Calculated properties

Crystal & Space group & Case & Theory & Result & experiment \\
\hline
BaIrSi$_3$ & I4mm, No. 107 & - & r2SCAN & energy above hull 66 meV/atom; cohesive energy 5.19 eV/atom; states at Fermi level 0.34 per eV per atom; unenhanced Sommerfeld coefficient 4.00 mJ/(mol K²); density 7.09 g/cm³; formation energy with spin-orbit coupling -0.553 eV/atom & - \\
Co2AuCu2In & P3m1 & at 16 GPa & PBEsol+DMFT & electronic heat capacity coefficient γ 31.002 mJ/(mol K²) & - \\
Pd$_4$ZnAl$_3$ & R-3m, No. 166 & - & r2SCAN & energy above hull 21 meV/atom; cohesive energy 4.40 eV/atom; states at Fermi level 0.33 per eV per atom; unenhanced Sommerfeld coefficient 6.16 mJ/(mol K²); density 8.40 g/cm³ & - \\
YAgCr$_2$O$_8$ & I-4m2, No. 119 & - & r2SCAN & isochoric heat capacity (50 K) 53 J/(mol K); isochoric heat capacity (100 K) 116 J/(mol K); isochoric heat capacity (200 K) 187 J/(mol K); isochoric heat capacity (298 K) 223 J/(mol K); isochoric heat capacity (600 K) 271 J/(mol K); isochoric heat capacity (1000 K) 288 J/(mol K) & - \\
BaMo$_2$(PO$_4$)$_3$ & R-3c, No. 167 & - & r2SCAN+U & energy above hull 22 meV/atom; states at Fermi level 0.16 per eV per atom; unenhanced Sommerfeld coefficient 6.7 mJ/(mol K²); density 3.96 g/cm³ & - \\
SrAl$_3$ & Pmmn, No. 59 & - & r2SCAN & energy above hull 68 meV/atom; cohesive energy 3.35 eV/atom; states at Fermi level 0.34 per eV per atom; unenhanced Sommerfeld coefficient 3.24 mJ/(mol K²); density 3.00 g/cm³ & - \\
Ba7In13 & P-3m1 & - & r2SCAN & energy above hull 57 meV/atom; cohesive energy 2.86 eV/atom; states at Fermi level 0.48 per eV per atom; unenhanced Sommerfeld coefficient 22.8 mJ/(mol K²); density 6.30 g/cm³ & - \\
MgNiPtZn & I-4m2 & - & r2SCAN & energy above hull 83 meV/atom; cohesive energy 3.88 eV/atom; states at Fermi level 0.28 per eV per atom; unenhanced Sommerfeld coefficient 2.68 mJ/(mol K²); density 10.42 g/cm³; formation energy with spin-orbit coupling -0.484 eV/atom & - \\
V$_3$O & I-42m, No. 121 & - & PBEsol+DMFT & electronic heat capacity coefficient γ 8.296 mJ/(mol K²) & - \\
CrFe$_2$C & Pnma, No. 62 & - & r2SCAN & energy above hull 193 meV/atom; cohesive energy 4.92 eV/atom; states at Fermi level 0.51 per eV per atom; unenhanced Sommerfeld coefficient 4.84 mJ/(mol K²); density 7.41 g/cm³ & - \\
BaCu3Zn9 & C2/m & - & r2SCAN & energy above hull 99 meV/atom; cohesive energy 2.17 eV/atom; states at Fermi level 0.39 per eV per atom; unenhanced Sommerfeld coefficient 12.0 mJ/(mol K²); density 7.38 g/cm³ & - \\
WC-type MoC & - & - & PBEsol+DMFT & electronic heat capacity coefficient γ 1.028 mJ/(mol K²) & MoC (phase not stated): Sommerfeld coefficient 4.4 mJ/(mol K²) (nearly stoichiometric, composition closest to 1:1) \\
tetragonal La₂InNiB₂N₂ & P4̄m2, no. 115 & - & PBEsol+DMFT & electronic heat capacity coefficient γ 6.656 mJ/(mol K²) & - \\
Ba2Pd6SiP & R-3m & - & r2SCAN & energy above hull 0.0 meV/atom; cohesive energy 4.46 eV/atom; states at Fermi level 0.42 per eV per atom; unenhanced Sommerfeld coefficient 9.8 mJ/(mol K²); density 7.85 g/cm³ & - \\
Cu$_2$MnTi$_3$Se$_8$ & R-3m, No. 166 & - & r2SCAN & energy above hull 10 meV/atom; cohesive energy 4.24 eV/atom; states at Fermi level 0.28 per eV per atom; unenhanced Sommerfeld coefficient 9.4 mJ/(mol K²); density 5.44 g/cm³ & - \\
HfNb$_2$C$_3$ & P-3m1, No. 164 & - & r2SCAN & energy above hull 0.0 meV/atom; cohesive energy 7.81 eV/atom; states at Fermi level 0.26 per eV per atom; unenhanced Sommerfeld coefficient 3.60 mJ/(mol K²); density 9.52 g/cm³; formation energy with spin-orbit coupling -0.803 eV/atom & - \\